NbN [Fm-3m], at 1.5 GPa by PBEsol+DMFT -> electronic specific heat coefficient C_el/T 2.374 mJ/(mol K²); vs experiment: NbN (phase not stated) at ambient pressure: Sommerfeld coefficient = 2.6 mJ/(mol K²) (low-temperature specific heat)
Co2 Ge2 Lu1 [Fmmm, no. 69] by PBEsol+DMFT -> electronic specific heat coefficient C_el/T 9.005 mJ/(mol K²)
(110) Al1 C1 Nb1 surface [P4/nmm, no. 129], 4.4 Å thick film by PBEsol+DMFT -> electronic specific heat coefficient C_el/T 3.522 mJ/(mol K²)
Cr2NiCu [P4/mmm] by PBEsol+DMFT -> electronic specific heat coefficient C_el/T 16.692 mJ/(mol K²)
In3 Ni2 [P-3m1, no. 164], (11-20)-plane biaxial strain: -1% by PBEsol+DMFT -> electronic specific heat coefficient C_el/T 4.940 mJ/(mol K²)
Co1 Gd1 Pb5 [P4/mmm, no. 123], (001) biaxial strain, ε_∥ = +2%, ε_⊥ = 0 by PBEsol+DMFT -> electronic specific heat coefficient C_el/T 19.887 mJ/(mol K²)
As1 Cu1 Se4 [C2/m, no. 12], applied [100]–[010] shear of +1.8% by PBEsol+DMFT -> electronic specific heat coefficient C_el/T 7.200 mJ/(mol K²)
Al3 Co1 Ir1 Rh1 [P4mm, no. 99] by PBEsol+DMFT -> electronic specific heat coefficient C_el/T 6.498 mJ/(mol K²)